{"compound": "Be₂Sn₂As₃P", "space_group": "No. 5", "system": "electrons as charge carriers", "method": "r2SCAN + SOC", "remark": "The undoped crystal's own electrons and holes change the coefficient by 10 μV/K or more up to 10¹⁸ per cm³ at 900 K, and the second set's often at heavier doping and lower temperature too. Those values hang on the gap, and on giving electrons and holes the same relaxation time. r2SCAN usually makes a gap too narrow. HSE06 gives these bands a gap of 1.26 eV", "maximum power factor divided by relaxation time at 300 K with a Seebeck coefficient magnitude of at least 100 μV/K [×10¹⁰ W/(m K² s)]": 6.7, "maximum power factor divided by relaxation time at 600 K with a Seebeck coefficient magnitude of at least 100 μV/K [×10¹⁰ W/(m K² s)]": 39}
{"compound": "Rb₃As", "space_group": "No. 194", "system": "electrons as charge carriers", "method": "HSE06 + SOC", "highest power factor normalised by the relaxation time at 300 K [×10¹⁰ W/(m K² s)]": 1.5, "highest power factor normalised by the relaxation time at 600 K [×10¹⁰ W/(m K² s)]": 4.2, "highest power factor normalised by the relaxation time at 900 K [×10¹⁰ W/(m K² s)]": 7.8}
{"compound": "BiTeCl", "space_group": "No. 186", "system": "electrons as charge carriers", "method": "r2SCAN + SOC", "remark": "The undoped crystal's own electrons and holes change the coefficient by 10 μV/K or more up to 10¹⁸ per cm³ at 900 K, and the second set's often at heavier doping and lower temperature too. Those values hang on the gap, and on giving electrons and holes the same relaxation time. r2SCAN usually makes a gap too narrow. HSE06 gives these bands a gap of 0.78 eV", "highest power factor normalised by the relaxation time at 300 K [×10¹⁰ W/(m K² s)]": 2.6, "highest power factor normalised by the relaxation time at 600 K [×10¹⁰ W/(m K² s)]": 8.1, "highest power factor normalised by the relaxation time at 900 K [×10¹⁰ W/(m K² s)]": 14}
{"compound": "K₂ZnGe₂O₆", "space_group": "No. 20", "system": "holes", "method": "r2SCAN + SOC", "highest power factor normalised by the relaxation time at 300 K [×10¹⁰ W/(m K² s)]": 5.2, "highest power factor normalised by the relaxation time at 600 K [×10¹⁰ W/(m K² s)]": 6.6, "highest power factor normalised by the relaxation time at 900 K [×10¹⁰ W/(m K² s)]": 7.0}
{"compound": "γ-MgAgSb", "system": "holes", "method": "r2SCAN + SOC", "remark": "The undoped crystal's own electrons and holes change the coefficient by 10 μV/K or more up to 10²¹ per cm³ at 300 K, up to 10²¹ at 600 K and up to 10²¹ at 900 K, and the second set's often at heavier doping and lower temperature too. Those values hang on the overlap, and on giving electrons and holes the same relaxation time. r2SCAN can close a real gap. HSE06 gives these bands no gap", "highest power factor normalised by the relaxation time at 300 K [×10¹⁰ W/(m K² s)]": 0.70, "highest power factor normalised by the relaxation time at 600 K [×10¹⁰ W/(m K² s)]": 3.0, "highest power factor normalised by the relaxation time at 900 K [×10¹⁰ W/(m K² s)]": 6.9}
{"compound": "Al3O3N", "space_group": "R-3m", "system": "electrons", "method": "HSE06 + SOC", "highest power factor normalised by the relaxation time at 300 K [×10¹⁰ W/(m K² s)]": 2.5, "highest power factor normalised by the relaxation time at 600 K [×10¹⁰ W/(m K² s)]": 7.1, "highest power factor normalised by the relaxation time at 900 K [×10¹⁰ W/(m K² s)]": 13}
{"compound": "CaYCuSe₃", "space_group": "No. 63", "system": "electrons as charge carriers", "method": "r2SCAN + SOC", "highest power factor normalised by the relaxation time at 300 K [×10¹⁰ W/(m K² s)]": 4.9, "highest power factor normalised by the relaxation time at 600 K [×10¹⁰ W/(m K² s)]": 13, "highest power factor normalised by the relaxation time at 900 K [×10¹⁰ W/(m K² s)]": 24}
{"compound": "BaIr₄S₈", "space_group": "No. 12", "system": "holes", "method": "HSE06 + SOC", "highest power factor normalised by the relaxation time at 300 K [×10¹⁰ W/(m K² s)]": 7.9, "highest power factor normalised by the relaxation time at 600 K [×10¹⁰ W/(m K² s)]": 13, "highest power factor normalised by the relaxation time at 900 K [×10¹⁰ W/(m K² s)]": 20}